1. RbSm2CuSe4 (space group Cmcm), (130) surface: r2SCAN (remark: 4f levels left out) surface ionization potential 4.43 eV
2. Sc5PtIn4 (space group P4/mmm): r2SCAN bulk modulus 79 GPa
3. Cr2SnGeO8 (space group C2/m): r2SCAN+U m*h (16° off [101]) 0.46 m_e, m*h,b 2.1 m_e, m*h (11° off [10−1]) 2.2 m_e
4. Zr2RhGe (space group P21/m): HSE06 lowest zone-center optical phonon frequency (negative if imaginary) 86.47 cm-1
5. LaScSn6 (space group P4/mmm): r2SCAN zz component of the La electric-field-gradient tensor in its principal axis system 2.90 ×10²¹ V/m², La-site field-gradient asymmetry parameter 0.00, magnitude of CQ(La) 14.4 MHz, La NQR frequency ν_NQR (highest line) 3.09 MHz, zz component of the Sc electric-field-gradient tensor in its principal axis system -0.66 ×10²¹ V/m², Sc-site field-gradient asymmetry parameter 0.00
6. MnSbO4 (space group I41md), 121Sb Mössbauer spectrum: r2SCAN Sb isomer shift δ (vs. InSb) 8.19 mm/s
7. Tb2Pd2In (space group P4/mbm): r2SCAN unscreened Drude plasma frequency ħω_p 3.85 eV, minimum unscreened ħω_p over polarizations 3.55 eV, lowest bulk plasmon energy 12.71 eV, plasmonic FOM (−Re ε/Im ε) at 633 nm 0.12, solar absorptance at zero transmittance 41 %, T_vis of a 10 nm film 32 %
8. La2Rh2Ir3B4 (space group Fmmm): r2SCAN La 5d orbital occupancy per atom 2.0, mean energy of the filled lanthanum 5d states measured from the Fermi level -3.51 eV, La 4f orbital occupancy per atom 0.2, mean energy of the filled lanthanum 4f states measured from the Fermi level -2.60 eV, Rh 4d orbital occupancy per atom 8.1, mean energy of the filled rhodium 4d states measured from the Fermi level -3.45 eV
9. CsLuSeTe (space group R3m): PBEsol elastic constant C13 21.61 GPa, elastic constant C33 71.08 GPa, elastic constant C44 23.32 GPa, ν_VRH 0.246, aggregate compressional wave velocity VP 3.138 km s⁻¹, transverse acoustic velocity vT in polycrystalline form 1.821 km s⁻¹
10. Rh3Pt (space group P63/mmc): r2SCAN density of states within about 0.2 eV of the Fermi energy 1.843 states/eV per atom
11. Sr2TmSbO6 (space group P21/c), (10-1) surface, top layer O, then O and O: r2SCAN surface relaxation Δz of the outer O atoms (relative to the slab center, outward positive) -0.36 angstrom
12. Ti3Al2O (space group P4132): r2SCAN temperature coefficient of resistance (TCR) at 300 K 0.42 % per K, electrical resistivity at 77 K 7.5 μΩ·cm, 300 K resistivity of a 8 nm line along the most conductive of the three axes 160 μΩ·cm, 300 K current-weighted mean free path of conduction electrons 4.1 nm, τ_Drude (300 K) 18 fs, κel at 300 K from the Wiedemann–Franz relation 6.9 W/m-K
13. Zr5Sb3S (space group P63/mcm): r2SCAN mean Bader charge on zirconium atoms 1.25 e, mean Bader charge on antimony atoms -1.59 e, mean Bader charge on sulfur atoms -1.50 e
14. YPdSi3 (space group P2/m): r2SCAN Y 4d partial density of states at the Fermi level per eV per Y atom 0.39, Pd 4d partial density of states at the Fermi level per eV per Pd atom 0.10, Si 3p partial density of states at the Fermi level per eV per Si atom 0.15
15. amorphous Si56H44 at 1.948 g/cm³: r2SCAN+rVV10 (remark: a learned potential made the glass) amorphous limit of thermal conductivity (Cahill–Pohl) at 300 K 1.1 W/m-K, Cahill-Pohl minimum thermal conductivity at high temperature 1.3 W/m-K, longitudinal speed of sound 6.57 km s⁻¹, transverse sound velocity 3.69 km s⁻¹
16. Na2Cu(AsO4)(CO3) (space group P21/m): r2SCAN shifted to the HSE06 gap long-wavelength index of refraction 1.93, high-frequency dielectric constant ε∞ 3.74, index of refraction at 589 nm 2.24, double refraction at long wavelengths 0.253, birefringence value (Δn) at λ = 589 nm 0.491, absorption threshold for vertical transitions at α = 1 μm⁻¹ 2.45 eV
17. Li4Ba3Sn8 (space group C2/m), conduction electrons: r2SCAN+SOC (remark: The undoped crystal's own electrons and holes change the coefficient by 10 μV/K or more up to 10²⁰ per cm³ at 300 K, up to 10²¹ at 600 K and up to 10²¹ at 900 K, and the second set's often at heavier doping and lower temperature too. Those values hang on the overlap, and on giving electrons and holes the same relaxation time. r2SCAN can close a real gap. HSE06 gives these bands no gap) thermoelectric power at 300 K and a carrier density of 1e+18 cm⁻³ -37 uV/K, thermoelectric power at 300 K and a carrier density of 1e+19 cm⁻³ -37 uV/K, thermoelectric power at 300 K and a carrier density of 1e+20 cm⁻³ -36 uV/K, thermoelectric power at 300 K and a carrier density of 1e+21 cm⁻³ -7 uV/K
18. Ce3Zn11 (space group Immm): r2SCAN Ce 5d orbital occupancy per atom 3.2, mean energy of the filled cerium 5d states measured from the Fermi level -2.17 eV, Ce 4f orbital occupancy per atom 1.2, mean energy of the filled cerium 4f states measured from the Fermi level -0.36 eV, Zn 3d orbital occupancy per atom 9.9, mean energy of the filled zinc 3d states measured from the Fermi level -7.42 eV
19. SrLaAsSe (space group R3m), C-on-As substitution, in the growth that favours it most: r2SCAN+rVV10 with HSE06 band edges formation energy for EF in the middle of the band gap 1.81 eV
20. PbSn2GeBr8 (space group P2/m): r2SCAN+rVV10 mean Bader charge on lead atoms 1.22 e, mean Bader charge on tin atoms 1.22 e, mean Bader charge on germanium atoms 1.03 e, mean Bader charge on bromine atoms -0.58 e
21. Hg3Se2Cl2 (space group I213), on the lattice of Hg3Te2Cl2: HSE06 computed electronic band gap 2.87 eV [experiment: unstrained Hg3Se2Cl2 (I213): band gap = 3.2 eV]
22. BiZnO3 (space group R3): r2SCAN mh (∥ ab) 2.7 m_e, m*h,∥c 2.2 m_e
23. NiIrO4 (space group I41md): r2SCAN+U Ni 3d orbital occupancy per atom 8.1, mean energy of the filled nickel 3d states measured from the Fermi level -3.47 eV, Ir 5d orbital occupancy per atom 6.3, mean energy of the filled iridium 5d states measured from the Fermi level -4.51 eV, O 2p orbital occupancy per atom 4.9, mean energy of the filled oxygen 2p states measured from the Fermi level -4.23 eV
24. Nb2IrPd (space group P4/mmm): r2SCAN modulus of rigidity 95.8 GPa, Young's modulus of elasticity 253 GPa, ν 0.32, volumetric mass density 12.6 g cm⁻³, bulk modulus under hydrostatic loading 232 GPa, universal elastic anisotropy (AU) 1.5